First-principles data

| formula | space group | functional | volume of the conventional unit cell [Å³] | number of formula units Z |
|---|---|---|---|---|
| FeMnSi2 | P2_1 | r2SCAN | 90.80 | 2 |